DFT results

| formula | space group | case | method | remark | result |
|---|---|---|---|---|---|
| Ti2PbBaO6 | Amm2, No. 38 | - | r2SCAN | - | computed band gap 2.67 eV |
| EuPt4Ag | F-43m | - | r2SCAN | - | nearest neighbours (Pt–Pt) 2.67 Å; nearest neighbours (Pt–Ag) 3.14 Å; nearest neighbours (Eu–Pt) 3.15 Å |
| HgAg2GeS2Te2 | Fmm2, No. 42 | - | LDA | - | volume 26.0 Å³ per atom |
| Ru2ZnSr3O9 | P21/c, No. 14 | - | r2SCAN shifted to the HSE06 gap | - | computed onset above band gap 0.11 eV; onset of direct absorption at 10 per μm 2.93 eV; direct absorption at 589 nm 0.00 per μm; efficiency of an ideal solar cell 0.5 μm thick by direct absorption 8.5 % |
| ZrLa2CaO6 | R3, No. 146 | cerium at the lanthanum position (CeLa) (site 2 of 2), 1 in every 6 substituted | TASK | - | net spin moment of the cell 1 μB; largest spin moment on one atom 0.986 μB |
| η-carbide Ni6Mo6C | - | - | r2SCAN | - | bulk modulus 282 GPa |
| CrGaIn2O6 | R3, No. 146 | - | r2SCAN + spin-orbit coupling | - | orbital moments (spins along c, Cr) -0.027 μB; orbital moments (spins along a, Cr) -0.026 μB |
| Hf2La2O5Se2 | I4/mmm, No. 139 | - | r2SCAN | - | mean on site force constant (La) 166 N/m; mean on site force constant (Hf) 380 N/m; mean on site force constant (O) 183 N/m; mean on site force constant (Se) 108 N/m |
| PtNbZr2 | Ama2, No. 40 | - | r2SCAN | - | reflectance (450 nm) 62 %; reflectance (550 nm) 67 %; reflectance (633 nm) 68 %; reflectance (650 nm) 69 % |
| TmMg(100)/hexagonal MoS2(0001) | - | - | r2SCAN+rVV10 | - | shortest distance across 2.59 Å; interface dipole -1.70 eV |
| TmHo2TbN4 | P2/m, No. 10 | - | r2SCAN shifted to the HSE06 gap | 4f levels left out | computed onset above band gap 0.32 eV; onset of direct absorption at 10 per μm 1.39 eV; direct absorption at 589 nm 21 per μm; efficiency of an ideal solar cell 0.5 μm thick by direct absorption 22.7 % |
| PdAgO2 | Pmmm | -2% biaxial strain in the (001) plane | MACE-MPA-0 (machine-learned potential) | - | lowest optical phonon at the zone centre (negative if imaginary) 98.26 cm⁻¹ |
| SnIrFeTi | F-43m, No. 216 | - | r2SCAN | - | colour CIELAB (L*) 74; colour CIELAB (a*) 4; colour CIELAB (b*) -2; colour CIELAB (C*) 4 |
| C10H15N5O2 | P-1 | - | r2SCAN+rVV10 | - | bulk modulus 12 GPa |
| Mg3LaN3 | P2/c, No. 13 | - | r2SCAN | - | volume 13.9 Å³ per atom |
| CdCu2GeSeSTe2 | Cm, No. 8 | - | r2SCAN | - | highest zone-centre vibration of the computed cell 311.8 cm⁻¹; energy of mixing from Cu2CdGeSe2Te2 and Cu2CdGeS2Te2 in the Fmm2 structure -1.581 meV/atom |